HSE06 hybrid DFT run on ThTi2O6 (C2/c), -0.5% uniaxial strain along [010] finished: calculated direct band gap = 5.056 eV